{"compound": "SrMgZnGa2", "space_group": "I-4m2", "system": "at p = 4 GPa", "method": "DFT-r2SCAN", "volumetric change [%]": -6.544}
{"compound": "Ce2Ru2Al", "space_group": "Cmce", "method": "DFT-r2SCAN", "cell volume per atom [A^3/atom]": 20.5}
{"compound": "Sc2Fe3Si5(001) slab", "space_group": "P4/mnc", "method": "DFT-r2SCAN", "work function [eV]": 4.23}
{"compound": "K2TlTaTe4", "space_group": "I-4", "method": "r2SCAN+rVV10", "E_hull [meV/atom]": 109, "cohesive energy (E_coh) [eV atom⁻¹]": 3.46, "theoretical density [g/cc]": 4.87, "heat of formation with spin-orbit effects included [eV atom⁻¹]": -0.628}
{"compound": "AsP2", "space_group": "C2/m", "method": "r2SCAN+rVV10", "average Bader volume of As [Å^3]": 26.9, "average Bader volume of P [Å^3]": 21.0}
{"compound": "LaYCo2Bi4", "space_group": "P4/nmm", "system": "2 + 2 superlattice", "method": "EV93", "total magnetic moment per atom [μB per atom]": 0.23}
{"compound": "cobaltoblödite (Na2Co(SO4)2·4H2O)", "method": "r2SCAN+U", "valence-band separation Ev1 − Ev2 within the VBM spin channel [eV]": 0.00, "E_VBM − E_VBM(opposite spin) [eV]": 0.24}
{"compound": "Rb4U3O8(AsO4)2", "space_group": "P21/m", "method": "DFT-r2SCAN", "electron DOS effective mass [m_0]": 22, "effective density of states for electrons at T = 300 K [cm^-3]": 2.7e+21, "CB1–CB2 separation [eV]": 0.00, "mh* [m_0]": 11, "effective hole mass for density of states calculations [m_0]": 12, "effective valence band density of states (300 K) [cm^-3]": 1.1e+21}
{"compound": "Sc2RhCu", "space_group": "Fm-3m", "method": "DFT-r2SCAN", "3d orbital population per Sc atom (occupied states)": 1.9, "band center ε_3d − EF of occupied Sc states [eV]": -2.27, "4d orbital population per Rh atom (occupied states)": 8.4, "band center ε_4d − EF of occupied Rh states [eV]": -2.80, "3d orbital population per Cu atom (occupied states)": 9.7, "band center ε_3d − EF of occupied Cu states [eV]": -3.42}
{"compound": "Ba2PtTiO6", "space_group": "Fm-3m", "method": "DFT-r2SCAN", "E_hull [meV/atom]": 19, "cohesive energy (E_coh) [eV atom⁻¹]": 5.71, "theoretical density [g/cc]": 7.91, "heat of formation with spin-orbit effects included [eV atom⁻¹]": -2.570}
{"compound": "SnVSbO6", "space_group": "P42nm", "method": "r2SCAN+U", "bulk-to-shear modulus ratio": 2.15, "longitudinal wave velocity [km s⁻¹]": 7.46, "vt [km s⁻¹]": 3.99, "average sound velocity [km s⁻¹]": 4.46, "ΘD [K]": 590, "minimum lattice thermal conductivity [W m⁻¹ K⁻¹]": 1.7}
{"compound": "Ba2LuS3Br", "space_group": "P4/nmm", "method": "r2SCAN+rVV10", "5p orbital population per Ba atom (occupied states)": 6.0, "DOS-weighted average of E − E_VBM over occupied Ba 5p states [eV]": -12.31, "5d orbital population per Lu atom (occupied states)": 2.1, "4f orbital population per Lu atom (occupied states)": 14, "DOS-weighted average of E − E_VBM over occupied Lu 4f states [eV]": -3.22, "3p orbital population per S atom (occupied states)": 5.1}
{"compound": "Sb2S6O21", "space_group": "P-1", "system": "nitrogen replacing oxygen (NO), 2i site at (0.38, 0.09, 0.09), under the growth conditions most favorable for the defect", "method": "r2SCAN+rVV10 with HSE06 band edges", "formation energy for EF in the middle of the band gap [eV]": 1.69}
{"compound": "TaFe5", "space_group": "F-43m", "method": "r2SCAN with spin–orbit coupling", "spin contribution to the magnetization [T]": 1.76}
{"compound": "wurtzite ZnTe", "space_group": "P63mc", "method": "r2SCAN+rVV10 and r2SCAN", "maximum longitudinal piezoelectric modulus e [C m⁻²]": 0.10, "maximum d33 over all directions [pC/N]": 1.0, "largest piezoelectric shear constant d [pC/N]": 0.9, "magnitude of dh [pC/N]": 0.7, "maximum longitudinal piezoelectric voltage coefficient g33* [mV m/N]": 11.5, "highest thickness coupling coefficient k_t² [%]": 0.1}
{"compound": "Ca3In2Si3O12", "space_group": "Ia-3d", "system": "P on Si's site, in the growth that favours it most", "method": "r2SCAN with HSE06 band edges", "remark": "further charges may be stable", "ΔEf(q = +1) with the Fermi energy at the VBM [eV]": -3.08, "ΔEf(q = -1) with the Fermi energy at the VBM [eV]": 7.87}